DFT results

Calculations on Hf2ZrIr6Pt3 (space group C2/m) with r2SCAN meta-GGA yield a shortest distance from Zr to its first shell of neighbours of 2.793 Å and a longest distance from Zr to its first shell of neighbours of 2.825 Å.

Calculations on Zr2CoGe (space group #11) with r2SCAN meta-GGA yield a shortest distance from Zr to its first shell of neighbours of 2.619 Å and a longest distance from Zr to its first shell of neighbours of 3.044 Å.